DFT results

DFT (r2SCAN) predicts that DyRbO2 [#166] has a valence-band separation E_v1 − E_v2 of 0.00 eV.